Within r²SCAN, AgCuIrF6 (space group P42nm, #102) is found to have a Fermi-level DOS including spin-orbit effects of 0.62 per eV per atom.
Within r²SCAN, Ti2Pd5Cu (space group I4/mmm, #139) is found to have an unscreened Drude plasma energy of 2.89 eV, a minimum unscreened plasma energy over polarizations of 2.76 eV, a position of the lowest plasmon resonance of 9.63 eV, a solar absorptance αs (opaque) of 39 %, a fraction of daylight transmitted by a 10-nm-thick film of 11 % and a width of the hyperbolic frequency range of 0.00 eV.
AcScGa2O6 (space group R-3, #148) was studied in r²SCAN, where its shortest Ga–O bond length equals 1.92 Å, its shortest Sc–O bond length equals 2.11 Å and its shortest Ac–O bond length equals 2.52 Å.
SrCaAu2P2 (space group P-3m1, #164) was studied in M05-2X, where its calculated electronic band gap equals 2.09 eV.
V5WRu4 (space group P4/mmm) was studied in r²SCAN, where its N(EF) equals 0.87 per eV per atom.
cubic ScSb(100) deposited on hexagonal LaSeF(10-14), coincidence cell 2 was studied in r2SCAN+rVV10, where its minimum atom–atom distance between film and substrate equals 2.13 Å and its interface dipole (ID) equals 0.884 eV.
Within GGA-PBEsol, LiSnAs (space group P63mc, #186) is found to have a lowest Γ-point phonon frequency excluding acoustic modes (imaginary reported as negative) of 48.07 cm⁻¹.
Within r²SCAN, bismuth copper oxyselenide (BiCuOSe) (space group P4/nmm, #129) is found to have a mn* parallel to the (001) plane of 0.20 m_0 and an electron effective mass me* along the c direction of 2.8 m_0.
Sr2AlHO3 (space group I4mm, #107) was studied in r²SCAN, where its H quadrupolar coupling constant CQ (absolute value) equals 0.0046 MHz and its maximum hydrogen nuclear quadrupole resonance (NQR) frequency equals 0.0034 MHz.
Within GGA-PBEsol, Pd3In (space group Pm-3m, #221) (+1.6% uniaxial strain along [110]) is found to have a lowest Γ-point phonon frequency excluding acoustic modes (imaginary reported as negative) of 117.2 cm⁻¹.
Within r²SCAN, ZrPtAl2 (space group Pnma, #62) is found to have an average Zr Bader charge of 1.43 e, an average Pt Bader charge of -3.19 e and an average Al Bader charge of 0.88 e.
Within DFT-LDA, Mg3Hf2ZrIr3In3 (space group Imm2) (remark: doubtful) is found to have a CBM effective mass of 0.99 m_0.
Within vdW-DF2, Al2AsSb (space group R3m, #160) is found to have a calculated smallest valence-to-conduction band gap at the same k-point of 0.587 eV.
Within r²SCAN, NiAl4Pb (space group P4/mmm, #123) is found to have a lowest Γ-point phonon frequency excluding acoustic modes (imaginary reported as negative) of 81.96 cm⁻¹.
Within r2SCAN+rVV10, MgSnSb (space group Cm, #8) is found to have an imaginary part of the interband dielectric function at 3 eV of 20 and an imaginary part of the interband dielectric function at 5 eV of 7.3.
Within r²SCAN, Y4Mg5In (space group C2/m, #12) is found to have an elastic modulus c46 of -11.6 GPa.
Within r²SCAN, amorphous Al0.62Y0.38ON0.333 (remark: a learned potential made the glass) is found to have a static dielectric constant of 13.259.
B6Sb (space group R-3m, #166) was studied in r²SCAN, where its m* of holes parallel to the (001) plane equals 0.41 m_0 and its c-axis hole mass mh,c equals 1.9 m_0.
Within r²SCAN, ScCuGe (space group P-62m, #189) is found to have a phonon energy at which the cumulative resistivity at 77 K reaches 50% of its total of 15 meV.
Zr3GeO8 (space group I-42m, #121) (at 600 K) was studied in r²SCAN, where its phononic part of the thermal conductivity for heat flow along the crystallographic a axis equals 2.8 W/mK, its κL,b equals 2.8 W/mK and its lattice thermal conductivity κl in the c direction equals 2.3 W/mK.
Within r2SCAN + SOC, SrSnP (space group P4/nmm, #129) (remark: The undoped crystal's own electrons and holes change the coefficient by 10 μV/K or more up to 10²¹ per cm³ at 300 K, up to 10²¹ at 600 K and up to 10²¹ at 900 K, and the second set's often at heavier doping and lower temperature too. Those values, of which some even have their sign reversed, hang on the overlap, and on giving electrons and holes the same relaxation time. r2SCAN can close a real gap. HSE06 gives these bands no gap) is found to have a thermopower S (undoped, a direction, 300 K) of -3 μV K⁻¹, a thermopower S (undoped, a direction, 900 K) of -12 μV K⁻¹, a c-axis Seebeck coefficient αc (undoped, T = 300 K) of 6 μV K⁻¹, a c-axis Seebeck coefficient αc (undoped, T = 600 K) of 12 μV K⁻¹ and a c-axis Seebeck coefficient αc (undoped, T = 900 K) of 20 μV K⁻¹.
Within r2SCAN+rVV10, tetragonal TaAs(001) deposited on tetragonal VNi3(001) is found to have a contact potential difference Φ(TaAs) − Φ(VNi3) of -0.23 eV.
Free holes in Zn5Se4S (space group R3m, #160) was studied in r2SCAN + SOC, where its highest power factor normalised by the relaxation time at 300 K equals 4.2 ×10¹⁰ W/(m K² s), its highest power factor normalised by the relaxation time at 600 K equals 17 ×10¹⁰ W/(m K² s) and its highest power factor normalised by the relaxation time at 900 K equals 34 ×10¹⁰ W/(m K² s).
Within r²SCAN, CrVO4-type thallium(III) phosphate is found to have a shortest P–O bond length of 1.52 Å and a shortest Tl–O bond length of 2.14 Å.
Zn2GeO3 (space group Fm-3c, #226) was studied in r²SCAN, where its density ρ equals 5.35 g/cm3, its energy above the convex hull of competing phases equals 150 meV atom⁻¹ and its E_coh equals 3.98 eV per atom.
Mn3AlC2 (space group P63/mmc, #194) was studied in r²SCAN, where its imaginary part of the interband dielectric function at 3 eV equals 18 and its imaginary part of the interband dielectric function at 5 eV equals 12.
C4H11NBr2 (space group Pnma, #62) was studied in r2SCAN+rVV10, where its total magnetic moment per atom equals 0.00 μB/atom.
Within HSE, OsBrCl4 (space group P-1, #2) is found to have a calculated electronic band gap of 1.68 eV.
Within GGA-PBEsol, In4AsBi3 (space group P-43m) is found to have an aggregate compressional wave velocity VP of 2.961 km s⁻¹, a transverse elastic wave velocity in the polycrystal of 1.497 km s⁻¹ and a θD from elastic constants of 152.3 K.
Within r²SCAN, Hg2Al (space group P63mc, #186) (remark: without LO-TO splitting) is found to have a highest-frequency Γ mode without LO–TO splitting of 182 cm⁻¹.
Within r²SCAN, the (110) surface plane of Zn4OS3 (space group P-43m, #215) (terminated by Zn over 2 S, from the bulk band edges) is found to have a surface EA of 5.04 eV.
Within r²SCAN, Ti4GeSi7 (space group I212121, #24) is found to have a zz component of the Ge electric-field-gradient tensor in its principal axis system of -9.26 ×10²¹ V/m², an EFG asymmetry parameter η at the Ge site of 0.24, a Ge quadrupolar coupling constant CQ (absolute value) of 43.9 MHz and a maximum germanium nuclear quadrupole resonance (NQR) frequency of 7.28 MHz.